Calculated properties

Task: estimate the DFT (r2SCAN) result for HfTiIr2Pt4 (I4/mmm).
Answer: conventional cell volume (16 atoms) 244.3 Å³